First-principles data

T2-MgAl<sub>2</sub>C<sub>2</sub> [P-3m1] | PBEsol, with HSE06's band energies | weighted hole mobility, the mobility times the density-of-states mass to the power 3/2 360 cm²/(V s) | hole mobility in the basal plane, where the crystal is tetragonal, trigonal or hexagonal 24 cm²/(V s)